Simulation summary

Sr2AuGa2 (C2/m) was studied in r²SCAN, where its plasma frequency equals 2.87 eV, its rms Fermi velocity equals 4.02 ×10⁵ m/s, its resistivity times mean free path equals 26.8 ×10⁻¹⁶ Ω m², its lowest plasma frequency equals 1.69 eV, its highest plasma frequency equals 3.85 eV and its resistivity times mean free path along best axis equals 16.0 ×10⁻¹⁶ Ω m².
Within HISS+SOC, TaNbSn(1 0 0) (I4mm) (5.3 Å film) is found to have a work function of 3.86 eV.
Within GGA-PBEsol, Mg7Se2Te5 (R3m) is found to have a lowest optical phonon at the zone centre (negative if imaginary) of 20.12 cm⁻¹.
Within HSE, Ta on Bi's site in Bi7Ta3O18 (P1) (site 1a at 0.62 0.8 0.62) (remark: further charges may be stable) is found to have a transition level above valence band (+2/0) of 3.01 eV and a transition level below conduction band (+2/0) of 0.65 eV.
Within GGA-PBEsol, MgBeSn2P2As2 (P1) (+1% biaxial strain in the (001) plane) is found to have a lowest optical phonon at the zone centre (negative if imaginary) of 74.39 cm⁻¹.
Y8Pd2Pt (C2/m) was studied in r²SCAN, where its volume equals 26.5 Å³/atom.
KEuMnO3 (Cmcm) was studied in r2SCAN+U, where its electrons per atom (filled shells, Mn 3d) equals 5.2, its band centre from the valence band top (filled shells, Mn 3d) equals -3.18 eV, its electrons per atom (filled shells, O 2p) equals 5.0 and its band centre from the valence band top (filled shells, O 2p) equals -3.13 eV.
Within r²SCAN, Sc4Se3S (Cmmm) is found to have an elastic constant (C11) of 153 GPa, an elastic constant (C12) of 34.1 GPa, an elastic constant (C13) of 88.5 GPa, an elastic constant (C22) of 200 GPa, an elastic constant (C23) of 37.2 GPa and an elastic constant (C33) of 147 GPa.
Within r²SCAN, K3Pu(BO3)2 (C2/m) is found to have a distance to the next valence band of its spin of 0.09 eV and a distance to the valence top of the other spin of 2.46 eV.
C22H12N2 (P21/c) was studied in HSE, where its theoretical band gap equals 2.37 eV.
Within r²SCAN, NaY3F10 (Fm-3m) is found to have an electrons per atom (filled shells, Y 4d) of 1.0, a band centre from the valence band top (filled shells, Y 4d) of -2.23 eV, an electrons per atom (filled shells, F 2p) of 5.6 and a band centre from the valence band top (filled shells, F 2p) of -1.41 eV.
Sr2Y2CuAgSe6 (Amm2) was studied in MVS, where its hole mass (harmonic mean over directions) equals 0.680 m_e.